DFT results

According to r2SCAN+U, Sr2MnTiO6 (Pm-3m) has a net magnetic moment of 0.15 μB per atom.
According to r²SCAN, Y2ScIn (P21/m) has a net magnetic moment of 0.00 μB per atom.
According to r2SCAN+rVV10, Au2SnO4 (C2/c) has a net magnetic moment of 0.00 μB per atom.
At the r2SCAN+U level, double perovskite barium nickel tungstate shows a net magnetic moment of 0.00 μB per atom.